With DFT-r2SCAN, we obtain for Mn2Co in I4/mmm a sunlight absorbed by an opaque piece of 43 %, a daylight through a 10 nm film of 18 %, a width of hyperbolic range of 0.00 eV and a mean interband ε2 from 800 to 2500 nm of 40.
Calculations on Ta3MnFe8 in R3m with DFT-r2SCAN yield a density of 10.94 g/cm³, an energy above competing phases of -6 meV/atom, a cohesive energy of 5.47 eV/atom and a states at Fermi level of 0.57 per eV per atom.
Calculations on CaNb4O6 in P4/mmm with DFT-r2SCAN yield a shear modulus of 98.9 GPa, a Young's modulus of 255 GPa, a Poisson ratio of 0.29, a density of 6.07 g/cm³, a hydrostatic bulk modulus of 198 GPa and a universal anisotropy index of 1.2.
With HSE06+D3(BJ), we obtain for PtSSe in C2/m a calculated band gap of 0.8 eV.
With DFT-r2SCAN, we obtain for CaMg3Ga4 in P4/mmm a wavelength (dip in reflectance) of 430 nm and a reflectance (dip in reflectance) of 60 %.
Calculations on a Hf2Ni contact to GaSb(110) with r²SCAN with HSE06 band edges (remark: this method failed its lab check) yield an electron barrier of 0.19 eV and a hole barrier of 0.34 eV.
Calculations on BaIrGa2 in R-3m with BEEF-vdW (remark: doubtful: it includes the strain energy of another functional's geometry) yield an energy relative to the Cmcm structure of 22.40 meV/atom.
With DFT-r2SCAN, we obtain for Y2Sc4Ni3C3 in C2/c a states at the Fermi level per eV per atom of its element (Y 4d) of 0.16, a states at the Fermi level per eV per atom of its element (Sc 3d) of 0.11, a states at the Fermi level per eV per atom of its element (Ni 3d) of 0.24 and a states at the Fermi level per eV per atom of its element (C 2p) of 0.036.
With MN15, we obtain for AgNaIn2S4 in I-42m a calculated band gap of 3.4 eV.
With SCAN+rVV10, we obtain for an Ir atom occupying a Co lattice site in CrCoPt2 in P4/mmm (1 in 8) a density of states within about 0.4 eV of the Fermi level of 0.870 states/eV per atom, a spin polarisation near the Fermi level of 10.11 %, a net spin moment of the cell of 38.24 μB and a largest spin moment on one atom of 3.006 μB.
Calculations on MgCrO4 in Cmcm with HSE06 with independent particles, at long wavelengths yield a long-wave birefringence by independent particles on HSE06's bands of 0.028 and a long-wave refractive index by independent particles on HSE06's bands of 2.05.
Calculations on Cs2SnSbH in P21/m with r²SCAN+rVV10 yield a hole mass (at 13° from the normal to the ab plane) of 0.38 m_e, a hole mass (along b) of 0.81 m_e and a hole mass (at 13° from a) of 3.6 m_e.
Calculations on NH4PbI3 in Pnma with r²SCAN+rVV10 yield a field gradient Vzz (N) of -0.143 ×10²¹ V/m², a field gradient's asymmetry (N) of 0.81, a quadrupole coupling size (N) of 0.071 MHz, a highest NQR line (N) of 0.067 MHz, a field gradient Vzz (Pb) of -6.44 ×10²¹ V/m² and a field gradient's asymmetry (Pb) of 0.69.
Calculations on a S atom occupying a F lattice site in YOF (yttrium oxyfluoride) in Pnma (in the growth that favours it most) with r²SCAN with HSE06 band edges (remark: further charges may be stable) yield a formation energy with Fermi level in mid gap of 1.26 eV.
Calculations on Ca2Ru2B2C in C2/m with DFT-r2SCAN yield a volume of 16 Å³/atom.
With v2-sregTM, we obtain for a (110) film of AgIn5 (about 9 Å thick, with Cd for the outermost In) a work function of 4.1 eV.
With r²SCAN+rVV10, we obtain for K2NaGaBr4 in P2/m a mean Bader charge (K) of 0.83 e, a mean Bader charge (Na) of 0.88 e, a mean Bader charge (Ga) of 0.66 e and a mean Bader charge (Br) of -0.80 e.
Calculations on Mg2Zn16P6Se9 in C222 with r²SCAN+rVV10 yield a density of 4.85 g/cm³, an energy above competing phases of 45 meV/atom and a cohesive energy of 2.91 eV/atom.
With DFT-r2SCAN, we obtain for Co2Ga3 in P-3m1 (+1% uniaxial strain along [0001]) a mean transverse strain of -0.217 %.
Calculations on NaSrRhH6 in F-43m with DFT-r2SCAN yield a field gradient Vzz (Na) of 0.00 ×10²¹ V/m², a field gradient Vzz (Sr) of 0.00 ×10²¹ V/m², a field gradient Vzz (Rh) of 0.00 ×10²¹ V/m², a field gradient Vzz (H) of 0.99 ×10²¹ V/m², a field gradient's asymmetry (H) of 0.21 and a quadrupole coupling size (H) of 0.069 MHz.
With SevenNet-l3i5 (machine-learned potential), we obtain for Fe3Au8 in C2/m (remark: doubtful: it relaxed to a cell whose proportions differ from the given one's by over 8%) a shear modulus (Hill average) of 24.25 GPa, a Young's modulus (Hill average) of 68.70 GPa, a Poisson's ratio (Hill average) of 0.416, a longitudinal speed of sound in a polycrystal of 3.255 km/s, a transverse speed of sound in a polycrystal of 1.232 km/s and an elastic Debye temperature of 163.6 K.
Calculations on Ir2HfSi in Pnma with DFT-r2SCAN yield a density of 15.97 g/cm³, an energy above competing phases of 38 meV/atom, a cohesive energy of 7.30 eV/atom and a states at Fermi level of 0.54 per eV per atom.
With r²SCAN+rVV10, we obtain for YbInBr3 in Cmcm a mean electron effective mass of 0.43 m_e.
Calculations on LaTa2Ge2 in I4/mmm with DFT-HSE06 yield a calculated band gap of 0.0 eV.